| Formula | Symmetry | Functional | Remark | Mixing energy relative to Cd3S2Se and Cd3S2Te in the C2/c structure [meV/atom] |
|---|---|---|---|---|
| Cd6S4TeSe | No. 5 | WC | doubtful: it includes the strain energy of another functional's geometry | 2.377 |